Simulation summary

Formula & Space group & System & Theory & Remark & Result \\
\hline
ordered Hf0.5Zr0.5O2 & Pc, No. 7 & interstitial H neighboring a Si atom occupying a Hf lattice site (H_i–Si_Hf), long-range-ordered alloy & HSE06 & - & metastable transition level above valence band (+1/0) 4.84 eV; metastable transition level below conduction band (+1/0) 0.74 eV; metastable transition level above valence band (0/-1) 2.38 eV; metastable transition level below conduction band (0/-1) 3.21 eV \\
C & Fd-3m & Mg on C's site next to interstitial C & HSE06 & Mg_C–C_i(+1) has rearranged away from the named sites; Mg_C–C_i(0) has rearranged away from the named sites & metastable transition level above valence band (+1/0) 3.01 eV; metastable transition level below conduction band (+1/0) 2.29 eV \\
α-quartz GeO2 & P3121 & vacancy of Ge next to a vacancy of O & HSE06 & the host may rearrange around v_Ge–v_O(0); v_Ge–v_O(0) may not be converged; v_Ge–v_O can rearrange into a lower defect & metastable transition level above valence band (0/-1) 4.13 eV; metastable transition level below conduction band (0/-1) 1.34 eV \\
monoclinic HfO2 & P21/c & C on O's site next to a vacancy of O & HSE06 & C_O–v_O(+8) may not be converged & metastable transition level above valence band (+8/+7) 1.94 eV; metastable transition level below conduction band (+8/+7) 3.75 eV \\
CaF2 & Fm-3m & La on Ca's site next to interstitial H & HSE06 & - & metastable transition level above valence band (+1/0) 4.73 eV; metastable transition level below conduction band (+1/0) 4.72 eV \\
gallium antimonide (GaSb) & - & Ga monovacancy neighboring a Zn atom occupying a Ga lattice site (V_Ga–Zn_Ga) & HSE06 & - & metastable transition level above valence band (-1/-2) 0.22 eV; metastable transition level below conduction band (-1/-2) 0.54 eV \\
θ-alumina & C2/m, No. 12 & Hf atom occupying an Al lattice site neighboring a F atom occupying an O lattice site (Hf_Al–F_O) & r²SCAN & - & metastable transition level above valence band (+2/+1) 3.94 eV; metastable transition level above valence band (+1/0) 4.00 eV \\
beta-gallium oxide & C2/m, No. 12 & Ti atom occupying a Ga lattice site neighboring a S atom occupying an O lattice site (Ti_Ga–S_O) & HSE06 & - & metastable transition level above valence band (+4/+3) 0.43 eV; metastable transition level below conduction band (+4/+3) 3.76 eV; metastable transition level above valence band (+3/+2) 1.84 eV; metastable transition level below conduction band (+3/+2) 2.35 eV; metastable transition level above valence band (+2/+1) 0.74 eV; metastable transition level below conduction band (+2/+1) 3.45 eV \\
monoclinic IGZO (InGaZnO4) & P2/m, No. 10 & O monovacancy neighboring a Zn-on-Ga antisite defect (V_O–Zn_Ga), long-range-ordered alloy & HSE06 & - & metastable transition level above valence band (0/-1) 2.83 eV; metastable transition level below conduction band (0/-1) 0.15 eV \\
baddeleyite (zirconia) & - & C atom occupying an O lattice site neighboring a C atom occupying an O lattice site (C_O–C_O) & HSE06 & a level of C_O–C_O may be missing & metastable transition level above valence band (+5/+4) 1.03 eV; metastable transition level below conduction band (+5/+4) 4.18 eV; metastable transition level above valence band (+4/+3) 3.55 eV; metastable transition level below conduction band (+4/+3) 1.66 eV; metastable transition level above valence band (+3/+2) 1.21 eV; metastable transition level below conduction band (+3/+2) 3.99 eV \\
zinc-blende GaAs & F-43m & As on Ga's site next to As on Ga's site & r²SCAN & the host may rearrange around As_Ga–As_Ga(0) & metastable transition level above valence band (+1/0) 0.51 eV \\